Task: estimate the SevenNet-0 (machine-learned potential) result for CuCo (P63/mmc).
Answer: unit cell volume (4 atoms) 45.73 Å³ and volume per atom 11.43 Å³

Task: estimate the r2SCAN+rVV10 result for InCdBr3 (Pnma).
Answer: unit cell volume 589.0 Å³ and number of atoms in the cell 20

Q: What does SevenNet-0 (machine-learned potential) give for Sn4MnMg3Ni8 (Pm-3m)?
A: The unit cell volume (Z = 1) is 231.0 Å³.

Q: What does r2SCAN give for MnK3N3 (C2/m)?
A: The unit cell volume (28 atoms) is 494.2 Å³.

Task: estimate the TPSS result for W2Ti (Fd-3m).
Answer: unit cell volume 413.3 Å³ and number of atoms in the cell 24

Q: What does MACE-MPA-0 (machine-learned potential) give for Y2Pt2Sn (P4/mbm)?
A: The unit cell volume is 224.3 Å³ and the number of atoms in the cell is 10.

Q: What does r2SCAN give for Na2Sc2Ti3SnO12 (R3)?
A: The unit cell volume (hexagonal axes, Z = 3) is 671.5 Å³ and the volume per atom is 11.19 Å³.

Task: estimate the LDA result for YNiSi3 (Cmmm).
Answer: unit cell volume (20 atoms) 311.8 Å³